Ca(V0.75Sc0.25)2O4 in P21/c, random alloy by r2SCAN+U -> mean magnitude of ms(V) inside atomic spheres 1.50 Bohr magnetons
TiSc3Co4Ge7 in I4/mmm, random alloy by r2SCAN meta-GGA -> mean magnitude of ms(Ti) inside atomic spheres 0.06 Bohr magnetons, mean magnitude of ms(Co) inside atomic spheres 0.68 Bohr magnetons